Q: What does HSE06 + SOC give for n-type conduction in trigonal CaCd2Sb2 in P-3m1?
A: The Seebeck coefficient at 300 K (doping 1e+18 per cm³) is -411 μV/K, the Seebeck coefficient at 300 K (doping 1e+19 per cm³) is -238 μV/K, the Seebeck coefficient at 300 K (doping 1e+20 per cm³) is -113 μV/K and the Seebeck coefficient at 300 K (doping 1e+21 per cm³) is -28 μV/K.

Task: estimate the HSE06 + SOC result for holes in tetragonal CaZnSbF in P4/nmm.
Answer: Seebeck coefficient at 300 K (doping 1e+18 per cm³) 466 μV/K, Seebeck coefficient at 300 K (doping 1e+19 per cm³) 272 μV/K, Seebeck coefficient at 300 K (doping 1e+20 per cm³) 133 μV/K and Seebeck coefficient at 300 K (doping 1e+21 per cm³) 56 μV/K

Q: What does HSE give for holes in tetragonal TmBi2O4I in P4/mmm?
A: The Seebeck coefficient at 300 K (doping 1e+18 per cm³) is 597 μV/K, the Seebeck coefficient at 300 K (doping 1e+19 per cm³) is 399 μV/K, the Seebeck coefficient at 300 K (doping 1e+20 per cm³) is 202 μV/K and the Seebeck coefficient at 300 K (doping 1e+21 per cm³) is 46 μV/K.

Task: estimate the HSE06 + SOC result for holes in famatinite Cu3SbS4 in I-42m.
Answer: Seebeck coefficient at 300 K (doping 1e+18 per cm³) 568 μV/K, Seebeck coefficient at 300 K (doping 1e+19 per cm³) 370 μV/K, Seebeck coefficient at 300 K (doping 1e+20 per cm³) 183 μV/K and Seebeck coefficient at 300 K (doping 1e+21 per cm³) 54 μV/K

Task: estimate the HSE06 + SOC result for holes in 2H-tungsten ditelluride.
Answer: Seebeck coefficient at 300 K (doping 1e+18 per cm³) 470 μV/K, Seebeck coefficient at 300 K (doping 1e+19 per cm³) 275 μV/K, Seebeck coefficient at 300 K (doping 1e+20 per cm³) 101 μV/K and Seebeck coefficient at 300 K (doping 1e+21 per cm³) 27 μV/K

Q: What does r2SCAN + SOC give for holes in orthorhombic ScGaS3 in Pnma?
A: The Seebeck coefficient at 300 K (doping 1e+18 per cm³) is 585 μV/K, the Seebeck coefficient at 300 K (doping 1e+19 per cm³) is 389 μV/K, the Seebeck coefficient at 300 K (doping 1e+20 per cm³) is 210 μV/K and the Seebeck coefficient at 300 K (doping 1e+21 per cm³) is 81 μV/K.

Task: estimate the HSE06 + SOC result for n-type conduction in rhombohedral Ge4Te3Se in R3m.
Answer: Seebeck coefficient at 300 K (doping 1e+18 per cm³) -402 μV/K, Seebeck coefficient at 300 K (doping 1e+19 per cm³) -211 μV/K and Seebeck coefficient at 300 K (doping 1e+20 per cm³) -58 μV/K

Task: estimate the HSE06 + SOC result for holes in monoclinic LaAg(CO3)2 in C2/c (remark: The holes are so heavy that they may hop rather than move in bands, which the calculation assumes).
Answer: Seebeck coefficient at 300 K (doping 1e+18 per cm³) 810 μV/K, Seebeck coefficient at 300 K (doping 1e+19 per cm³) 612 μV/K, Seebeck coefficient at 300 K (doping 1e+20 per cm³) 413 μV/K and Seebeck coefficient at 300 K (doping 1e+21 per cm³) 213 μV/K

Task: estimate the HSE06 + SOC result for holes in orthorhombic silver copper sulfide in Cmcm.
Answer: Seebeck coefficient at 300 K (doping 1e+18 per cm³) 448 μV/K, Seebeck coefficient at 300 K (doping 1e+19 per cm³) 254 μV/K, Seebeck coefficient at 300 K (doping 1e+20 per cm³) 95 μV/K and Seebeck coefficient at 300 K (doping 1e+21 per cm³) 49 μV/K

Q: What does r2SCAN + SOC give for n-type conduction in monoclinic Ba(BrO3)2·H2O in C2/c?
A: The Seebeck coefficient at 300 K (doping 1e+18 per cm³) is -640 μV/K, the Seebeck coefficient at 300 K (doping 1e+19 per cm³) is -442 μV/K, the Seebeck coefficient at 300 K (doping 1e+20 per cm³) is -248 μV/K and the Seebeck coefficient at 300 K (doping 1e+21 per cm³) is -79 μV/K.

Q: What does r2SCAN + SOC give for holes in triclinic Sr3Al4O9 in P-1 (remark: The holes are so heavy that they may hop rather than move in bands, which the calculation assumes)?
A: The Seebeck coefficient at 300 K (doping 1e+18 per cm³) is 752 μV/K, the Seebeck coefficient at 300 K (doping 1e+19 per cm³) is 554 μV/K, the Seebeck coefficient at 300 K (doping 1e+20 per cm³) is 355 μV/K and the Seebeck coefficient at 300 K (doping 1e+21 per cm³) is 161 μV/K.

Q: What does HSE06 + SOC give for electrons in Mg2HfO4 in C2/m?
A: The Seebeck coefficient at 300 K (doping 1e+18 per cm³) is -416 μV/K, the Seebeck coefficient at 300 K (doping 1e+19 per cm³) is -224 μV/K and the Seebeck coefficient at 300 K (doping 1e+20 per cm³) is -76 μV/K.